Within r2SCAN meta-GGA, double perovskite Ba2YSbO6 is found to have a calculated density of 6.44 g/cm^3, a formation energy ΔEcp relative to the most competing phases of -110 meV/atom and a cohesive energy of 5.73 eV per atom.

Within r2SCAN+rVV10, amorphous SiO$_{x}$N$_{y}$ (O:N = 80:20) (remark: a learned potential made the glass) is found to have a mass density (ρ) of 2.51 g/cm^3.